With PET-MAD-S 1.6 (machine-learned potential), we obtain for NbP2 [C2/m] a cell volume V of 193.3 Å³ and a number of formula units Z of 4.

With DFT-PBEsol, we obtain for PdNiSi4 [R-3m, rhombohedral] a cell volume V (hexagonal axes) of 521.2 Å³ and a number of atoms in the cell of 36.